Simulation summary

Magnéli phase V4O7 by HSE06+D3 → volume of the conventional unit cell 216.5 Å³, number of formula units Z 2
CeSb5 (C2/m, monoclinic) by BEEF-vdW → conventional cell volume (Z = 2) 346.3 Å³
HfGa2 (I41/amd, tetragonal) by r2SCAN → cell volume 412.3 Å³, number of formula units Z 8
BaPdCl6 (C2/c, monoclinic) by r2SCAN+rVV10 → cell volume V 849.9 Å³, number of atoms in the cell 32, volume per atom 26.56 Å³
Tm3S4 (Cmmm) by r2SCAN → volume of the unit cell (14 atoms) 317.2 Å³, volume per atom 22.66 Å³
LaScHfPt2 (F222) by PET-OMat-S (machine-learned potential) → unit cell volume 464.9 Å³, number of formula units Z 4
GeSe2 (P63/mmc, hexagonal) by rev-vdW-DF2 → cell volume 131.9 Å³, number of formula units Z 2
Y4Ni3Ir (Pmm2, orthorhombic) by r2SCAN → cell volume 164.1 Å³, number of formula units Z 1
γ-MgAgSb by r2SCAN → unit cell volume 275.6 Å³, number of atoms in the cell 12
Ho4B2O9 (P1, triclinic) by PBE → conventional cell volume (15 atoms) 190.8 Å³
Zr2CrRh (Cmmm, orthorhombic) by BEEF-vdW → cell volume 280.8 Å³, number of formula units Z 4
GeSi5 (Imm2, orthorhombic) by PBE → conventional cell volume 250.8 Å³, number of atoms in the cell 12
TbMn4Si2 (Cmmm, orthorhombic) by r2SCAN → volume of the conventional unit cell (14 atoms) 218.4 Å³
NbRhCo4 (F-43m) by PET-OMat-S (machine-learned potential) → unit cell volume 298.3 Å³, number of formula units Z 4
CdSnF6 (R-3) by SevenNet-l3i5 (machine-learned potential) → conventional cell volume (hexagonal axes, Z = 3) 398.2 Å³
GeBi2Te4 (I-4m2) by vdW-DF3-opt1 → volume of the unit cell 460.2 Å³, number of atoms in the cell 14
rock salt NaBr (Fm-3m, cubic) by r2SCAN+rVV10 → unit cell volume (Z = 4) 201.8 Å³
CuZn2ScS4 (I-42m, tetragonal) by PBEsol → unit-cell volume (16 atoms) 317.1 Å³
KBaNbS4 (Pnma) by r2SCAN+rVV10 → cell volume V (28 atoms) 799.1 Å³
TiTe2 (Fd-3m, cubic) by PET-OMAD-S (machine-learned potential) → unit cell volume 1245 Å³, number of atoms in the cell 48, volume per atom 25.93 Å³
Sr3MoS6 (P21/c, monoclinic) by r2SCAN → cell volume V (Z = 2) 502.9 Å³
Pd2AlSn (P21/c, monoclinic) by CHGNet 0.3.0 (machine-learned potential) → cell volume 287.2 Å³, number of atoms in the cell 16, volume per atom 17.95 Å³
Au2CuPbTe4 (I-42m, tetragonal) by PBEsol → unit cell volume (Z = 2) 485.6 Å³, volume per atom 30.35 Å³
Li2Ga (Cmcm) by OFR2 → conventional cell volume (12 atoms) 178.4 Å³